Calculated properties

crystal & space group & method & cell volume (Z = 2) [Å³] \\
\hline
ThNi2B2C & I4/mmm & DFT-r2SCAN & 137.3 \\